DFT results

CuAu6Al (space group Cmmm) | DFT-r2SCAN | bare intraband plasma frequency ħω_p: 7.11 eV | lowest principal unscreened plasma frequency: 6.20 eV | plasmonic quality factor −ε1/ε2 at 633 nm: 1.1 | fraction of incident sunlight absorbed by an opaque specimen: 24 % | luminous transmittance T_lum for a 10 nm thin film: 38 % | hyperbolic window width: 0.00 eV
CaIn2I2Br2 (space group #12) | r²SCAN+rVV10 | minimum calcium–bromine bond distance d_min: 2.85 Å | minimum indium–bromine bond distance d_min: 3.10 Å | minimum calcium–iodine bond distance d_min: 3.14 Å
Pb2NbO2(SeO3)2Cl (space group #4) | DFT-r2SCAN | elastic modulus c11: 38.9 GPa | elastic modulus c12: 23.0 GPa | elastic modulus c13: 24.5 GPa | elastic modulus c22: 102 GPa | elastic modulus c23: 15.6 GPa | elastic modulus c33: 94.4 GPa
Mg3Pd5 (space group Cmmm) | DFT-r2SCAN | occupation n_4d per Pd atom: 9.6 | barycentre of the filled part of the Pd 4d band referenced to the Fermi energy: -2.68 eV
BiCuTe2 (space group #62) | r²SCAN+rVV10 | elastic modulus c44: 23.9 GPa | elastic modulus c55: 16.5 GPa | elastic modulus c66: 19.1 GPa
La3CeO6 (space group #148) | r²SCAN+U shifted to the HSE06 gap | theoretical absorption onset energy minus bandgap: 0.71 eV | direct optical absorption onset E_onset at 10 μm⁻¹: 6.53 eV | absorption coefficient at 589 nm from direct transitions: 0.00 per μm | ideal PCE at 0.5 μm absorber thickness (direct transitions only): 3.5 %
Zr2TaFe (space group #99) | DFT-r2SCAN | occupation n_4d per Zr atom: 3.2 | barycentre of the filled part of the Zr 4d band referenced to the Fermi energy: -1.51 eV | occupation n_5d per Ta atom: 4.0 | barycentre of the filled part of the Ta 5d band referenced to the Fermi energy: -2.17 eV | occupation n_3d per Fe atom: 6.8 | barycentre of the filled part of the Fe 3d band referenced to the Fermi energy: -1.98 eV
Ag3BS4 (space group #31) | DFT-r2SCAN | occupation n_4d per Ag atom: 9.7 | barycentre of the filled part of the Ag 4d band referenced to the Fermi energy: -3.78 eV | occupation n_2p per B atom: 2.3 | occupation n_3p per S atom: 4.6 | barycentre of the filled part of the S 3p band referenced to the Fermi energy: -3.16 eV
TiNbP (space group #62) | DFT-r2SCAN | ⟨V_Bader⟩(Ti): 11.1 Å³ | ⟨V_Bader⟩(Nb): 15.9 Å³ | ⟨V_Bader⟩(P): 19.4 Å³
rhombohedral C60 polymer (carbon) (space group #166), sulfur on a lattice site (SC) | r²SCAN+rVV10, against HSE06's band edges | donor ionization energy ΔED from the conduction band edge: 0.95 eV | deepest defect transition level, from the nearer of the VBM and CBM: 0.36 eV
Zr3Cu2Zn3 (space group #189) | DFT-r2SCAN | intraband plasma frequency: 3.04 eV | vF,rms: 2.55 ×10⁵ m/s | product of resistivity and mean free path: 14.2 ×10⁻¹⁶ Ω m² | min. plasma freq.: 1.88 eV | plasma frequency along the direction where it is highest: 4.54 eV | electrical resistivity times electron mean free path (ρ·λ) for transport along the best axis: 6.51 ×10⁻¹⁶ Ω m²
Rb2Zn3PuF12 (space group #12) | r²SCAN+U | average net Bader charge per Rb atom: 0.93 e | average net Bader charge per Zn atom: 1.52 e | average net Bader charge per Pu atom: 2.80 e | average net Bader charge per F atom: -0.77 e